Computed values

crystal & space group & method & bulk modulus [GPa] \\
\hline
Zr$_5$Co$_4$Zn & P4/mmm & r2SCAN & 128 \\
KNaTiO$_3$ & C2/c & r2SCAN & 67 \\
Sr4CuPd3 & Pm & PET-MAD-S 1.6 (machine-learned potential) & 32 \\
LaPtGe$_2$ & Cmcm & PET-MAD-S 1.6 (machine-learned potential) & 87 \\
Ta$_5$WCo$_4$ & P4/mmm & PBEsol & 246 \\
Ta11VN12 & R32 & r2SCAN & 358 \\
Ta$_{12}$Mn$_{12}$C$_5$ & Imm2 & r2SCAN & 163 \\
Sc$_3$Ga$_5$ & Pnma & r2SCAN & 86 \\
Rb2C6O4Br2·2H2O & P21/c & r2SCAN+rVV10 & 22 \\
V$_6$IrCo & I4/mmm & MACE-MPA-0 (machine-learned potential) & 235 \\
Li$_2$NiGe$_3$O$_8$ & P4$_3$32 & r2SCAN+U & 148 \\
ScB$_{12}$C$_2$ & Imma & r2SCAN & 245 \\
HfNi$_4$Al & F$\bar{4}$3m & r2SCAN & 197 \\
RhIrSn$_4$ & P4/mmm & r2SCAN & 122 \\
RhIr$_3$Ga$_4$ & P4/mmm & r2SCAN & 236 \\
CaGeTeSe & P2/m & PBEsol & 51 \\
AgTaS$_3$ & Cmcm & PBEsol & 97 \\
Zr$_3$AgAl$_3$Si$_2$ & P$\bar{6}$2m & PBEsol & 132 \\
Ru$_3$Rh$_4$Co$_7$ & P3m1 & PBEsol & 268 \\
ordered Ga$_{0.5}$Al$_{1.5}$O$_3$ & P$\bar{1}$ & r2SCAN+rVV10 & 202 \\
RbSb & P212121 & r2SCAN+rVV10 & 15 \\
ZnHg$_2$S$_3$ & Cc & SevenNet-0 (machine-learned potential) & 53 \\
HfNb$_3$Cr$_8$ & P3m1 & r2SCAN & 214 \\
La2Ni2In & P4/mbm & r2SCAN & 67 \\
Cd$_5$HgS$_3$Se$_3$ & Cm & PET-OMAD-S (machine-learned potential) & 55 \\
Sc$_2$N & I4$_1$/amd & r2SCAN & 120 \\
YRuRhGe$_2$ & I$\bar{4}$m2 & r2SCAN & 148 \\
BiNiIrO$_6$ & P4$_2$nm & r2SCAN+U & 171 \\
ScHfNiRh & F$\bar{4}$3m & r2SCAN & 154 \\
1T-Gd$_2$CCl$_2$ & P$\bar{3}$m1 & r2SCAN+rVV10 & 40 \\
Nd$_2$Co$_2$SiC & Immm & r2SCAN & 108 \\
ordered ZnSe$_{0.25}$S$_{0.75}$ & P$\bar{4}$3m & r2SCAN & 75 \\